- monoclinic strontium magnesium zinc antimonide (Sr4MgZnSb4) (Cm): HSE06 mean distance from Sb to its 2 nearest neighbours 2.875 Å